formula; space group; method; result
SrRhSi; P4/nmm, No. 129; HSE; "unit cell volume 147.2 Å³; number of formula units Z 2"
CuAlCl2Br2; Cm, No. 8; LDA; "cell volume 263.9 Å³; number of atoms in the cell 12"
Cs3Br2Cl; P-3m1, No. 164; GGA-PBEsol; "cell volume 221.1 Å³; number of atoms in the cell 6"
TiPtSe4; P2/m, No. 10; PBE+D3(BJ); volume of the unit cell (6 atoms) 124.3 Å³